{"formula": "triclinic C₁₅H₁₁BrN₂O", "sg": "P1̄", "xc": "r2SCAN+rVV10", "average net Bader charge per C atom [e]": 0.19, "average net Bader charge per H atom [e]": 0.11, "average net Bader charge per O atom [e]": -1.25, "average net Bader charge per N atom [e]": -1.32, "average net Bader charge per Br atom [e]": -0.08}
{"formula": "monoclinic C₁₄H₁₀BrN₃", "sg": "Cc", "xc": "r2SCAN+rVV10", "average net Bader charge per C atom [e]": 0.14, "average net Bader charge per H atom [e]": 0.11, "average net Bader charge per N atom [e]": -0.99, "average net Bader charge per Br atom [e]": -0.11}
{"formula": "tetragonal ScNbGe", "sg": "I4/mmm", "xc": "r2SCAN", "average net Bader charge per Sc atom [e]": 1.50, "average net Bader charge per Nb atom [e]": 0.34, "average net Bader charge per Ge atom [e]": -1.84}
{"formula": "monoclinic C₅H₄O₂S₃", "sg": "P2₁/c", "xc": "r2SCAN+rVV10", "average net Bader charge per C atom [e]": 0.22, "average net Bader charge per H atom [e]": 0.08, "average net Bader charge per O atom [e]": -1.12, "average net Bader charge per S atom [e]": 0.28}
{"formula": "NaAc2NbO6", "sg": "P21/c", "xc": "r2SCAN", "average net Bader charge per Na atom [e]": 0.86, "average net Bader charge per Ac atom [e]": 2.29, "average net Bader charge per Nb atom [e]": 2.82, "average net Bader charge per O atom [e]": -1.38}
{"formula": "orthorhombic Gd₃Ni", "sg": "Pnma", "xc": "r2SCAN", "average net Bader charge per Gd atom [e]": 0.67, "average net Bader charge per Ni atom [e]": -2.00}
{"formula": "tetragonal Ba₂Pd₄InSb₃", "sg": "P4̄m2", "xc": "r2SCAN", "average net Bader charge per Ba atom [e]": 1.29, "average net Bader charge per Pd atom [e]": -0.64, "average net Bader charge per In atom [e]": 0.36, "average net Bader charge per Sb atom [e]": -0.12}
{"formula": "CuGa5S8", "sg": "C2", "xc": "r2SCAN", "average net Bader charge per Cu atom [e]": 0.54, "average net Bader charge per Ga atom [e]": 1.30, "average net Bader charge per S atom [e]": -0.88}
{"formula": "tetragonal Ta₂Pt₉Zn", "sg": "P4/mmm", "xc": "r2SCAN", "average net Bader charge per Ta atom [e]": 1.88, "average net Bader charge per Pt atom [e]": -0.50, "average net Bader charge per Zn atom [e]": 0.74}
{"formula": "hexagonal V₄C₂SbAs", "sg": "P6̄m2", "xc": "r2SCAN", "average net Bader charge per V atom [e]": 1.30, "average net Bader charge per C atom [e]": -1.81, "average net Bader charge per Sb atom [e]": -0.65, "average net Bader charge per As atom [e]": -0.95}
{"formula": "ScSi", "sg": "Pnma", "xc": "r2SCAN", "average net Bader charge per Sc atom [e]": 1.46, "average net Bader charge per Si atom [e]": -1.46}
{"formula": "monoclinic RbWOBr₄", "sg": "C2/m", "xc": "r2SCAN+U+rVV10", "average net Bader charge per Rb atom [e]": 0.83, "average net Bader charge per W atom [e]": 2.37, "average net Bader charge per O atom [e]": -1.13, "average net Bader charge per Br atom [e]": -0.52}
{"formula": "rhombohedral SrGa₂P₂", "sg": "R3̄m", "xc": "r2SCAN", "average net Bader charge per Sr atom [e]": 1.40, "average net Bader charge per Ga atom [e]": 0.62, "average net Bader charge per P atom [e]": -1.32}
{"formula": "monoclinic Nd₃IrO₇", "sg": "P2₁/c", "xc": "r2SCAN", "average net Bader charge per Nd atom [e]": 2.21, "average net Bader charge per Ir atom [e]": 2.02, "average net Bader charge per O atom [e]": -1.24}
{"formula": "Rb2AmCl5", "sg": "Pnma", "xc": "r2SCAN+rVV10", "average net Bader charge per Rb atom [e]": 0.86, "average net Bader charge per Am atom [e]": 2.03, "average net Bader charge per Cl atom [e]": -0.75}
{"formula": "orthorhombic lithium zinc orthosilicate", "sg": "Pmn2₁", "xc": "r2SCAN", "average net Bader charge per Li atom [e]": 0.90, "average net Bader charge per Zn atom [e]": 1.32, "average net Bader charge per Si atom [e]": 3.30, "average net Bader charge per O atom [e]": -1.60}
{"formula": "Au3In2Bi2", "sg": "C2/m", "xc": "r2SCAN+rVV10", "average net Bader charge per Au atom [e]": -0.66, "average net Bader charge per In atom [e]": 0.57, "average net Bader charge per Bi atom [e]": 0.42}
{"formula": "tetragonal Fr₂PdF₄", "sg": "P4/mmm", "xc": "r2SCAN", "average net Bader charge per Fr atom [e]": 0.94, "average net Bader charge per Pd atom [e]": 1.03, "average net Bader charge per F atom [e]": -0.72}
{"formula": "tetragonal Pt₅GaP", "sg": "P4/mmm", "xc": "r2SCAN", "average net Bader charge per Pt atom [e]": -0.27, "average net Bader charge per Ga atom [e]": 1.03, "average net Bader charge per P atom [e]": 0.32}
{"formula": "C24H20N2O6", "sg": "P-1", "xc": "r2SCAN+rVV10", "average net Bader charge per C atom [e]": 0.26, "average net Bader charge per H atom [e]": 0.19, "average net Bader charge per O atom [e]": -1.24, "average net Bader charge per N atom [e]": -1.34}
{"formula": "Ca2Pd4Ge3Sb", "sg": "P-4m2", "xc": "r2SCAN", "average net Bader charge per Ca atom [e]": 1.46, "average net Bader charge per Pd atom [e]": -0.73, "average net Bader charge per Ge atom [e]": -0.01, "average net Bader charge per Sb atom [e]": 0.03}
{"formula": "triclinic Pd(O₂)Cl₂", "sg": "P1̄", "xc": "r2SCAN+rVV10", "average net Bader charge per Pd atom [e]": 0.69, "average net Bader charge per Cl atom [e]": -0.34, "average net Bader charge per O atom [e]": -0.01}
{"formula": "monoclinic Cu₃Au₂Ga₂", "sg": "C2/m", "xc": "r2SCAN", "average net Bader charge per Cu atom [e]": 0.05, "average net Bader charge per Au atom [e]": -0.58, "average net Bader charge per Ga atom [e]": 0.51}
{"formula": "monoclinic CrBr₂·2H₂O", "sg": "C2/m", "xc": "r2SCAN+U+rVV10", "average net Bader charge per Cr atom [e]": 1.43, "average net Bader charge per O atom [e]": -1.27, "average net Bader charge per H atom [e]": 0.62, "average net Bader charge per Br atom [e]": -0.70}